Simulation summary

[the RPA on a reaction (on r²SCAN's orbitals)] chalcopyrite-type ZnSiP2: RPA energy change ΔE on decomposition yielding solid Zn = 1.11 eV per Zn atom
[the RPA on a reaction (on r²SCAN's orbitals)] ZnRh (Pm-3m), reaction: release_Zn: RPA energy change ΔE on decomposition yielding solid Zn = 0.84 eV per Zn atom